First-principles data

Task: estimate the r2SCAN + spin-orbit coupling result for n-type conduction in PrCoAl<sub>4</sub> (Pmma, No. 51) (remark: The undoped crystal's own electrons and holes change the coefficient by 10 μV/K or more up to 10²¹ per cm³ at 300 K, up to 10²¹ at 600 K and up to 10²¹ at 900 K, and the second set's often at heavier doping and lower temperature too. Those values hang on the overlap, and on giving electrons and holes the same relaxation time. In the DFT code and without spin-orbit coupling, HSE06 gives these bands no gap).
Answer: Seebeck coefficient S at T = 900 K and doping concentration 1e+18 cm⁻³ -6 uV/K, Seebeck coefficient S at T = 900 K and doping concentration 1e+19 cm⁻³ -7 uV/K, Seebeck coefficient S at T = 900 K and doping concentration 1e+20 cm⁻³ -8 uV/K and Seebeck coefficient S at T = 900 K and doping concentration 1e+21 cm⁻³ -23 uV/K